Calculated properties

We ran r2SCAN+U on Cu₃CrO₆ [R3] and found that its mean Bader basin volume (Cu) is 8.8 Å³, its mean Bader basin volume (Cr) is 6.5 Å³ and its mean Bader basin volume (O) is 10.7 Å³.